Computed values

At the HSE06 with spin–orbit coupling level, conduction-band electrons in Rb3BAs2 (#15) shows a Seebeck coefficient α for a doping density of 1e+18/cm³ at 600 K of -531 μV/K, a Seebeck coefficient α for a doping density of 1e+19/cm³ at 600 K of -338 μV/K, a Seebeck coefficient α for a doping density of 1e+20/cm³ at 600 K of -182 μV/K and a Seebeck coefficient α for a doping density of 1e+21/cm³ at 600 K of -68 μV/K.
According to DFT-PBEsol, WNb2Al9 (#69) has a frequency of the lowest Γ-point optical mode (negative values denote imaginary frequencies) of 76.55 1/cm, an electron-phonon coupling constant λ of 0.512 and an electron mean free path at 300 K of 4.384 nm.
According to DFT-r2SCAN, AgMg(CO3)2 (#2) (at a temperature of 300 K) has a median free path of the heat carriers of 23 nm, a median v_g of heat-carrying phonons of 2.9 km s⁻¹ and a median relaxation time τ of the heat carriers of 6.6 ps.
At the PET-OMat-S+D3(BJ) (machine-learned potential) level, Cr2S3Se (P3m1) (+1% biaxial strain in the (0001) plane) shows an average volume per atom of 16.2 A^3/atom.
According to DFT-r2SCAN, CaRhP (P213) has a distance between the nearest rhodium and phosphorus atoms of 2.25 angstrom and a distance between the nearest calcium and phosphorus atoms of 3.03 angstrom.
At the DD-RSH-CAM level, a V_{O} center in C-type lutetium oxide shows a trap level E_t − E_v (2+/+) of 3.79 eV, a trap depth E_c − E_t (2+/+) of 3.04 eV, a trap level E_t − E_v (+/0) of 4.93 eV, a trap depth E_c − E_t (+/0) of 1.90 eV, a trap level E_t − E_v (0/−) of 6.51 eV and a trap depth E_c − E_t (0/−) of 0.32 eV.
At the r2SCAN with HSE06 band edges level, a Zn_{Be} center in ZnBeSe2 (#122) (Δμ at the growth limit of lowest defect ΔH_f) shows a defect formation energy at mid-gap of 0.13 eV.
According to r2SCAN+rVV10, Cs2Se2S (Cmc21) has an average electron effective mass of 0.60 m₀.